Simulation summary

Within r2SCAN, topaz (Al2SiO4F2) is found to have a convex hull distance ΔE_hull of 0.0 meV atom⁻¹, a cohesion energy of 6.20 eV atom⁻¹ and a volumetric mass density of 3.56 g cm⁻³. In the lab, Al2SiO4F2 (Pnma) shows a density of 3.58 g/cm³ (topaz). Within r2SCAN+rVV10, Tl2ScNpSe4 (P2/m) is found to have a convex hull distance ΔE_hull of 20 meV atom⁻¹, a cohesion energy of 4.47 eV atom⁻¹, a volumetric mass density of 7.50 g cm⁻³ and a formation energy per atom including spin-orbit coupling of -1.314 eV atom⁻¹. Within r2SCAN+rVV10, Ag2Ge3Te4 (C2/m) is found to have a convex hull distance ΔE_hull of 101 meV atom⁻¹, a cohesion energy of 3.14 eV atom⁻¹, a volumetric mass density of 6.58 g cm⁻³ and a formation energy per atom including spin-orbit coupling of 0.036 eV atom⁻¹. MgNpO4 (Cmmm) was studied in r2SCAN, where its convex hull distance ΔE_hull equals 0.0 meV atom⁻¹, its cohesion energy equals 5.94 eV atom⁻¹, its volumetric mass density equals 7.29 g cm⁻³ and its formation energy per atom including spin-orbit coupling equals -3.078 eV atom⁻¹. C10H6O2N2F6 (P-1) was studied in r2SCAN+rVV10, where its convex hull distance ΔE_hull equals 213 meV atom⁻¹, its cohesion energy equals 5.04 eV atom⁻¹ and its volumetric mass density equals 2.00 g cm⁻³. Within r2SCAN, KCu(CO3)F (Pmc21) is found to have a convex hull distance ΔE_hull of 0.0 meV atom⁻¹, a cohesion energy of 4.82 eV atom⁻¹ and a volumetric mass density of 3.35 g cm⁻³. Within r2SCAN+U, K2Na4Fe2O5 (P42/mnm) is found to have a convex hull distance ΔE_hull of 17 meV atom⁻¹ and a volumetric mass density of 2.86 g cm⁻³. CeS3 (P21/m) was studied in r2SCAN+rVV10, where its convex hull distance ΔE_hull equals 0.0 meV atom⁻¹, its cohesion energy equals 4.96 eV atom⁻¹ and its volumetric mass density equals 4.03 g cm⁻³. Within r2SCAN+rVV10, C24H18CuN8O2 (P-1) is found to have a convex hull distance ΔE_hull of 300 meV atom⁻¹, a cohesion energy of 5.16 eV atom⁻¹ and a volumetric mass density of 1.71 g cm⁻³. Within r2SCAN+rVV10, NdBiI6 (C2) (remark: 4f levels left out) is found to have a convex hull distance ΔE_hull of 26 meV atom⁻¹, a volumetric mass density of 5.23 g cm⁻³ and a formation energy per atom including spin-orbit coupling of -1.015 eV atom⁻¹. Ra2LaNbO6 (C2/m) was studied in r2SCAN, where its convex hull distance ΔE_hull equals 0.0 meV atom⁻¹, its cohesion energy equals 6.27 eV atom⁻¹, its volumetric mass density equals 7.73 g cm⁻³ and its formation energy per atom including spin-orbit coupling equals -3.238 eV atom⁻¹. LiAg5Cl6 (C2/m) was studied in r2SCAN, where its convex hull distance ΔE_hull equals 11 meV atom⁻¹, its cohesion energy equals 2.85 eV atom⁻¹ and its volumetric mass density equals 5.07 g cm⁻³.